At the r²SCAN level, Mg14MnZn intermetallic (P-6m2) shows an electrons outside the atoms per formula unit of 1.71.

According to r²SCAN, Mg14HfZn intermetallic (P-6m2) has an electrons outside the atoms per formula unit of 0.27.

According to r²SCAN, lanthanum indium silicide (La12InSi6) (Im-3) has an electrons outside the atoms per formula unit of 0.79.

At the r²SCAN level, scandium nickel nitride (Sc6Ni2N) (P21/c) shows an electrons outside the atoms per formula unit of 0.61.

According to r²SCAN, Y3AgIn intermetallic (Cmcm) has an electrons outside the atoms per formula unit of 0.25.